{"formula": "rhombohedral Al1 Co2 Ga1 Rh4", "sg": "#166", "case": "transition: Curie", "xc": "PBE force theorem", "θCW (magnetic force theorem) [K]": 735, "magnon bandwidth W (force theorem) [meV]": 154, "force-theorem spin wave stiffness coefficient [meV Å²]": 673}
{"formula": "Sc2MnCo3", "sg": "R-3m", "case": "transition: Curie", "xc": "PBE force theorem", "θCW (magnetic force theorem) [K]": 920, "magnon bandwidth W (force theorem) [meV]": 578, "force-theorem spin wave stiffness coefficient [meV Å²]": 574}
{"formula": "cubic Mn3 Ni8 Sb5", "sg": "#221", "case": "transition: Curie", "xc": "PBE force theorem", "θCW (magnetic force theorem) [K]": 336, "magnon bandwidth W (force theorem) [meV]": 72, "force-theorem spin wave stiffness coefficient [meV Å²]": 78}
{"formula": "rhombohedral Co17 Y2", "sg": "#166", "case": "transition: Curie", "xc": "PBE force theorem", "θCW (magnetic force theorem) [K]": 1506, "magnon bandwidth W (force theorem) [meV]": 684, "force-theorem spin wave stiffness coefficient [meV Å²]": 756}
{"formula": "tetragonal Co3 Fe3 Si2", "sg": "#115", "case": "transition: Curie", "xc": "PBE force theorem", "θCW (magnetic force theorem) [K]": 1302, "magnon bandwidth W (force theorem) [meV]": 703, "force-theorem spin wave stiffness coefficient [meV Å²]": 517}
{"formula": "tetragonal Ge1 Mn1 Y1", "sg": "#129", "case": "transition: Néel", "xc": "PBE force theorem", "θCW (magnetic force theorem) [K]": 32}